the europium lutetium oxide EuLu2O4 in Pnma was studied in r2SCAN, where its E_hull equals 0.0 meV atom⁻¹, its energy of cohesion equals 6.80 eV/atom and its density equals 9.77 g/cc. Within r²SCAN+U, the iron oxide Fe38O39 in P-1 is found to have an E_hull of 26 meV atom⁻¹ and a density of 5.77 g/cc. the magnesium hafnium oxide MgHf2O5 in Cmcm was studied in r2SCAN, where its E_hull equals 42 meV atom⁻¹, its energy of cohesion equals 7.13 eV/atom, its density equals 7.23 g/cc and its DFT+SOC formation energy equals -3.550 eV/atom. CaAs2O6 in P-31m was studied in r2SCAN, where its E_hull equals 0.0 meV atom⁻¹, its energy of cohesion equals 4.70 eV/atom and its density equals 4.59 g/cc. BaCd2P2 in P-3m1 was studied in r²SCAN+rVV10, where its E_hull equals 0.0 meV atom⁻¹, its energy of cohesion equals 3.15 eV/atom and its density equals 5.56 g/cc. Within r²SCAN+rVV10, C5H5NO5S in P212121 is found to have an E_hull of 353 meV atom⁻¹, an energy of cohesion of 4.71 eV/atom and a density of 1.91 g/cc. the sodium thallium oxide Na3TlO2 in Pnma was studied in r2SCAN, where its E_hull equals 0.0 meV atom⁻¹, its energy of cohesion equals 3.08 eV/atom, its density equals 4.97 g/cc and its DFT+SOC formation energy equals -1.240 eV/atom. Within r²SCAN+rVV10, RbCsSiTeSeS in C2/m is found to have an E_hull of 4 meV atom⁻¹, an energy of cohesion of 3.56 eV/atom, a density of 3.75 g/cc and a DFT+SOC formation energy of -1.109 eV/atom. the cesium cadmium tin chloride CsCdSnCl5 in C2/c was studied in r²SCAN+rVV10, where its E_hull equals 93 meV atom⁻¹, its energy of cohesion equals 3.05 eV/atom, its density equals 3.35 g/cc and its DFT+SOC formation energy equals -1.526 eV/atom. FrGaH4 in P42/nmc was studied in r2SCAN, where its E_hull equals 0.0 meV atom⁻¹, its density equals 3.84 g/cc and its DFT+SOC formation energy equals -0.250 eV/atom. anatase HfO2 in I41/amd was studied in r2SCAN, where its E_hull equals 33 meV atom⁻¹, its energy of cohesion equals 7.78 eV/atom, its density equals 8.32 g/cc and its DFT+SOC formation energy equals -3.764 eV/atom. When HfO2 (monoclinic, P21/c) is measured, the cohesive energy is 7.81 eV per atom (atomization enthalpy at 298 K, thermochemical cycle) and the formation enthalpy is -1117.6 kJ/mol (298 K, combustion calorimetry). When HfO2 (phase not stated) is measured, the density is 10.2 g/cm³. the lithium bismuth platinum oxide LiBiPt2O4 in P4/nmm was studied in r2SCAN, where its E_hull equals 0.0 meV atom⁻¹, its energy of cohesion equals 4.46 eV/atom, its density equals 10.7 g/cc and its DFT+SOC formation energy equals -1.089 eV/atom. Within r2SCAN, LaCm3O4Cl4 in Amm2 is found to have an E_hull of 4 meV atom⁻¹, an energy of cohesion of 5.98 eV/atom, a density of 8.13 g/cc, a M_tot of 0.00 μB per formula unit and a DFT+SOC formation energy of -3.304 eV/atom. the rubidium bismuth cobalt fluoride RbBiCoF6 in P3 was studied in r²SCAN+U, where its E_hull equals 74 meV atom⁻¹, its density equals 5.04 g/cc and its DFT+SOC formation energy equals -2.525 eV/atom. SnCdTeO6 in P321 was studied in r2SCAN, where its E_hull equals 0.0 meV atom⁻¹, its energy of cohesion equals 4.07 eV/atom, its density equals 6.67 g/cc and its DFT+SOC formation energy equals -1.436 eV/atom. Cs10Te4Se in I4/m was studied in r²SCAN+rVV10, where its E_hull equals 22 meV atom⁻¹, its energy of cohesion equals 2.61 eV/atom, its density equals 3.80 g/cc and its DFT+SOC formation energy equals -1.245 eV/atom.